{"formula": "BaLa2Cu6", "sg": "P6/mmm", "xc": "r²SCAN", "reflectance (450 nm) [%]": 49, "reflectance (550 nm) [%]": 45, "reflectance (633 nm) [%]": 64, "reflectance (650 nm) [%]": 66}
{"formula": "(110) intermetallic Sc5Ni4Zn surface", "sg": "P4/mmm", "case": "8.9 Å film", "xc": "HSE", "density of states within about 0.2 eV of the Fermi level [states/eV per atom]": 0.534}
{"formula": "AsCs2LiS4", "sg": "Fddd", "xc": "r²SCAN+rVV10", "mean Bader charge (Cs) [e]": 0.84, "mean Bader charge (Li) [e]": 0.87, "mean Bader charge (As) [e]": 1.20, "mean Bader charge (S) [e]": -0.94}
{"formula": "Y2Co3P4 (yttrium cobalt phosphide)", "sg": "P-4m2", "xc": "r²SCAN", "magnetisation [T]": 0.061, "spin polarisation at Fermi level [%]": 6}
{"formula": "SnS2 (tin sulfide)", "sg": "P42/nmc", "xc": "DFT-LDA", "volume [Å³/atom]": 24}
{"formula": "Ga3Al2P4Sb", "sg": "Imm2", "xc": "sX-LDA", "theoretical smallest direct gap [eV]": 1.160}
{"formula": "ScPd on 6H-SiC(0001)", "xc": "r²SCAN with HSE06 band edges", "remark": "this method failed its lab check", "electron barrier [eV]": 1.45, "hole barrier [eV]": 1.46}
{"formula": "V4ZnAl", "sg": "P4/mmm", "xc": "r²SCAN", "states at the Fermi level [per eV per atom]": 0.54}
{"formula": "Sr2SeS", "sg": "P4/mmm", "case": "holes", "xc": "HSE06+SOC", "Seebeck coefficient at 300 K (doping 1e+18 per cm³) [μV/K]": 494, "Seebeck coefficient at 300 K (doping 1e+19 per cm³) [μV/K]": 302, "Seebeck coefficient at 300 K (doping 1e+20 per cm³) [μV/K]": 133, "Seebeck coefficient at 300 K (doping 1e+21 per cm³) [μV/K]": 45}
{"formula": "CsSmMnSe3 (cesium samarium manganese selenide)", "sg": "Cmcm", "case": "at 300 K", "xc": "r²SCAN+rVV10", "lattice thermal conductivity [W/(m K)]": 1.4, "isotopically pure lattice thermal conductivity [W/(m K)]": 1.4, "lattice thermal conductivity in 100 nm grains [W/(m K)]": 1.1, "lattice thermal diffusivity [mm²/s]": 1.1, "isochoric heat capacity [MJ/(m³ K)]": 1.29, "heat capacity weighted anharmonic linewidth percent of frequency": 1.9}
{"formula": "Sr2Nb2O7", "sg": "C2/m", "case": "on the lattice of Ca2Nb2O7", "xc": "rSCAN", "theoretical smallest direct gap [eV]": 4.666, "lab value": "unstrained Sr2Nb2O7 (layered perovskite, Cmc21): band gap = 3.9 eV"}
{"formula": "K2AuI (potassium gold iodide)", "sg": "P21/m", "xc": "r²SCAN+rVV10 shifted to the HSE06 gap", "refractive index at 589 nm (along c)": 2.17, "refractive index at 589 nm (perpendicular to the bc plane)": 2.56, "refractive index at 589 nm (along b)": 3.74}
{"formula": "intermetallic Zr4FeZn", "sg": "P4/mcc", "xc": "r²SCAN", "states at the Fermi level per eV per atom of its element (Zr 4d)": 1.15, "states at the Fermi level per eV per atom of its element (Fe 3d)": 0.53, "states at the Fermi level per eV per atom of its element (Zn 3d)": 0.016}
{"formula": "stannite-type CuInMn2Se4", "case": "-2.25% biaxial strain in the (001) plane", "xc": "HSE", "theoretical smallest direct gap [eV]": 1.901, "largest spin moment on one atom [μB]": 4.497, "energy relative to the unstrained cell [meV/atom]": 4.321, "mean in-plane stress, positive in tension [GPa]": -1.242}
{"formula": "intermetallic Sc2NiIn2Sn4", "sg": "Cmmm", "xc": "r²SCAN+rVV10", "density [g/cm³]": 7.20, "energy above competing phases [meV/atom]": 13, "cohesive energy [eV/atom]": 4.02, "states at Fermi level [per eV per atom]": 0.43}
{"formula": "Rh7B3 (rhodium boride)", "sg": "P63mc", "case": "single B ↔ Rh site swap, charge: 0", "xc": "r²SCAN", "remark": "ends as another defect, in which an exchanged atom lies far from the site that it was given", "energy to exchange two nearby atoms [eV]": 4.60}